With r²SCAN+rVV10, we obtain for the (0001) surface of Bi2Se2S (R-3m) (ending in Se over Bi, from the bulk band edges) a surface ionization energy of 5.72 eV.
Calculations on the (1̄11) surface plane of Cu₂C₃N₃H₅I₂ (P1̄, no. 2) (H-terminated, with N beneath, from the bulk band edges) with HSE06 yield a surface ionization energy of 6.02 eV.
With LDA, we obtain for a two-dimensional (2D) nanosheet of InSbSiTe₄ (remark: doubtful) an ionization energy of 4.71 eV.
Calculations on the (101̄) surface plane of BiScSe₃ (P2₁/m, no. 11) with r²SCAN+rVV10 yield a surface ionization energy of 5.74 eV.
Calculations on the (010) surface plane of Rb₂Au₂SeTe (Amm2, no. 38) (7.0 Å slab) with HSEsol (remark: doubtful: the cells may differ in a second way, such as a distortion that only some of them made, so their differences needn't come from the stated change) yield a surface ionization energy of 5.06 eV.
With r²SCAN+rVV10, we obtain for the (011̄8) surface plane of InGaAsP (R3m, no. 160) (GaAs-terminated, with InP beneath, from the bulk band edges) a surface ionization energy of 4.97 eV.
Calculations on the (100) surface plane of elpasolite Rb₂NaYF₆ (Fm3̄m, no. 225) (terminated by a half layer of Rb₂F₂, with NaYF₄ beneath, from the bulk band edges) with r2SCAN yield a surface ionization energy of 7.40 eV.
With r2SCAN, we obtain for the (0001) surface plane of apatite-type Ba₂La₃Si₃O₁₂F (terminated by a half layer of Ba, with 3 O, La₃Si₃O₆F, 3 O, 2 Ba and 3 O beneath, from the bulk band edges) a surface ionization energy of 5.70 eV.
With HSE06, we obtain for the (110) surface plane of Mg₂Sc₂MnS₆ (C2/m, no. 12) (5.2 Å slab) a surface ionization energy of 5.89 eV.
Calculations on the (100) surface plane of CaHfSiO₅ (C2/c, no. 15) (O-terminated, with O and CaHfSiO beneath, from the bulk band edges) with r2SCAN yield a surface ionization energy of 7.27 eV.
With r²SCAN+rVV10, we obtain for the (011̄2) surface plane of TlLuSe₂ (R3̄m, no. 166) (Se-terminated, with TlLu beneath, from the bulk band edges) a surface ionization energy of 5.16 eV.
With r²SCAN+rVV10, we obtain for the (010) surface of RbCu2TaSe4 (Ama2) a surface ionization energy of 4.38 eV.